Calculations on AlBP2 (R3m, No. 160) with PBEsol on HSE06 bands + spin-orbit coupling (remark: doubtful) yield a c-axis component of the electron mobility tensor at 300 K of 593.9 cm² V⁻¹ s⁻¹, an electron mobility parallel to the applied stress at 300 K of 593.9 cm² V⁻¹ s⁻¹, an orientation-averaged mobility of holes at 300 K of 272.1 cm² V⁻¹ s⁻¹, a basal-plane hole mobility at 300 K of 365.1 cm² V⁻¹ s⁻¹, a μ_h along c at 300 K of 86.10 cm² V⁻¹ s⁻¹ and a μ_h along the stress axis at 300 K of 86.10 cm² V⁻¹ s⁻¹.
With PBEsol on HSE06 bands + spin-orbit coupling, we obtain for GeC (germanium carbide) (R-3m, No. 166) (remark: doubtful) a c-axis component of the electron mobility tensor at 300 K of 601.5 cm² V⁻¹ s⁻¹, an out-of-plane electron mobility at 300 K under in-plane strain of 601.5 cm² V⁻¹ s⁻¹, an orientation-averaged mobility of holes at 300 K of 547.3 cm² V⁻¹ s⁻¹, a basal-plane hole mobility at 300 K of 767.0 cm² V⁻¹ s⁻¹, a μ_h along c at 300 K of 107.7 cm² V⁻¹ s⁻¹ and an average hole mobility in the strained plane at 300 K of 767.0 cm² V⁻¹ s⁻¹.